DFT results

With DFT (r2SCAN), we obtain for Fe2PdPt9 (P4/mmm) a Fe 3d orbital occupancy per atom of 6.4, a centre of gravity of the occupied Fe 3d states with respect to the Fermi energy of -4.12 eV, a Pd 4d orbital occupancy per atom of 9.2, a centre of gravity of the occupied Pd 4d states with respect to the Fermi energy of -2.76 eV, a Pt 5d orbital occupancy per atom of 9.0 and a centre of gravity of the occupied Pt 5d states with respect to the Fermi energy of -3.57 eV.